Computed values

We ran DFT-r2SCAN on Zr<sub>4</sub>O (space group P6<sub>3</sub>/mmc) and found that its magnetic moment is 0.00 μB per formula unit.
We ran r2SCANh on CoSi<sub>31</sub>B<sub>16</sub>P<sub>16</sub> (space group C2) (remark: the magnetic order is undecided) and found that its total spin moment is 1.00 μB per formula unit.
When BiB3O6 (space group R3) is calculated with DFT-r2SCAN, the net magnetic moment is 0.00 μB per formula unit.
When RbWB3O8 (space group P1) is calculated with DFT-r2SCAN, the magnetic moment per formula unit is 0.00 μB.
When NaAgRuCl6 (space group P312) is calculated with HLE17 (remark: another spin order may be lower), the M<sub>tot</sub> is 2.00 μB per formula unit.
We ran DFT-r2SCAN on Y<sub>12</sub>Si<sub>24</sub>N<sub>43</sub> (space group Cmm2) (remark: the magnetic order is undecided) and found that its total spin moment is 1.00 μB/formula unit.
We ran r2SCAN+rVV10 on Li<sub>4</sub>Ni<sub>3</sub>Mn<sub>3</sub>O<sub>10</sub> (space group P-1) and found that its net moment per formula unit is 7.0 μB.
When TiVO<sub>4</sub> (space group I4<sub>1</sub>md) is calculated with TM, the total magnetic moment per formula unit is 1.00 μB.